Formula & Space group & Method & Remark & Result \\
\hline
KEuZnS3 & Cmcm, no. 63 & HSE06 & - & computed least direct gap 1.31 eV \\
C4H20Cl4CoN2O4 & P-1 & r2SCAN+U+rVV10 & - & computed least direct gap 3.79 eV \\
LiMg11HgAu5Al6O24 & P-1 & HSE06 & - & computed least direct gap 2.52 eV; computed band gap with spin-orbit coupling 2.25 eV \\
Zn11I2O18 & P-3, no. 147 & HSE06 & - & computed least direct gap 2.39 eV; computed band gap with spin-orbit coupling 2.31 eV \\
ZnMn(CO3)2 & R-3, no. 148 & HSE06 & - & computed least direct gap 5.22 eV \\
Ba3Ge6O12N2 & P-3, no. 147 & HSE06 & - & computed least direct gap 5.26 eV; computed band gap with spin-orbit coupling 4.97 eV \\
Zn2TaN3 & Cmc21, no. 36 & HSE06 & - & computed least direct gap 3.55 eV \\
PbUBr6 & C2/c, no. 15 & HSE06 & - & computed least direct gap 2.78 eV \\
Ba2Ga3Te6O16F5 & P4/mbm & HSE06 & - & computed least direct gap 4.79 eV; computed band gap with spin-orbit coupling 4.72 eV; computed least direct gap with spin-orbit coupling 4.73 eV \\
NaMnVO4 & Cmcm, no. 63 & HSE06 & - & computed least direct gap 3.82 eV \\
ScAsTe3 & P21/m, no. 11 & HSE06 & - & computed least direct gap 1.09 eV \\
CuCr3(PO4)4 & Pm, no. 6 & r2SCAN+U & - & computed least direct gap 0.07 eV \\
Cs8CrO5(N3)3F & P1, no. 1 & HSE06 & - & computed least direct gap 2.02 eV; computed band gap with spin-orbit coupling 2.01 eV \\
Bi8AuAsCl9 & P21/c & r2SCAN+rVV10 & - & computed least direct gap 1.53 eV; computed band gap with spin-orbit coupling 1.27 eV \\
BeCdSn2As4 & I-4, no. 82 & GW (G₀W₀@r2SCAN) & - & computed least direct gap 0.85 eV; quasiparticle weight at valence top 0.75; quasiparticle weight at conduction bottom 0.76; computed band gap with spin-orbit coupling 0.75 eV; computed least direct gap with spin-orbit coupling 0.75 eV \\
RbHoSnTe3 & P21/m, no. 11 & r2SCAN+rVV10 & 4f levels left out & computed least direct gap 1.14 eV; computed band gap with spin-orbit coupling 1.01 eV; computed least direct gap with spin-orbit coupling 1.01 eV \\
K2Ce2VS6 & C2/m, no. 12 & HSE06 & - & computed least direct gap 0.27 eV \\
MnTi(BO3)2 & R-3, no. 148 & HSE06 & - & computed least direct gap 3.38 eV \\
GaNbI8 & Cmcm, no. 63 & r2SCAN+U & - & computed least direct gap 1.12 eV \\
BaMn(SO4)2 & R-3, no. 148 & HSE06 & - & computed least direct gap 6.68 eV \\
Mg2SnGeN4 & I-42m, no. 121 & HSE06 & - & computed least direct gap 2.56 eV \\
CuIrTaO6 & P42nm, no. 102 & HSE06 & - & computed least direct gap 1.51 eV \\
Sr2Hf3O8 & C2/m & GW (G₀W₀@r2SCAN) & - & computed least direct gap 6.97 eV; quasiparticle weight at valence top 0.78; quasiparticle weight at conduction bottom 0.83; computed band gap with spin-orbit coupling 6.75 eV; computed least direct gap with spin-orbit coupling 6.95 eV \\
C9H7I2Mo & P-1 & HSE06 & - & computed least direct gap 2.19 eV; computed band gap with spin-orbit coupling 2.01 eV; computed least direct gap with spin-orbit coupling 2.16 eV \\
La2NiGaO6 & C2/m, no. 12 & r2SCAN+U & - & computed least direct gap 0.79 eV \\
MnV3(PO4)4 & Pm, no. 6 & HSE06 & - & computed least direct gap 1.08 eV \\
TlY(CO3)2 & C2/c, no. 15 & HSE06 & - & computed least direct gap 5.93 eV; computed band gap with spin-orbit coupling 5.36 eV; computed least direct gap with spin-orbit coupling 5.57 eV \\
NaLiZnF4 & Cmcm, no. 63 & r2SCAN & - & computed least direct gap 5.67 eV \\
Ag5PaS5 & C2/m, no. 12 & r2SCAN & - & computed least direct gap 0.87 eV; computed band gap with spin-orbit coupling 0.67 eV \\
NH4InBr4 & I41/a & HSE06 & - & computed least direct gap 4.01 eV; computed band gap with spin-orbit coupling 3.92 eV \\
Ba3PbSn2O9 & P-3m1 & HSE06 & - & computed least direct gap 1.55 eV; computed band gap with spin-orbit coupling 1.35 eV; computed least direct gap with spin-orbit coupling 1.54 eV \\
Na4HgBi2 & R-3m, no. 166 & HSE06 & - & computed least direct gap 0.77 eV; computed band gap with spin-orbit coupling 0.00 eV \\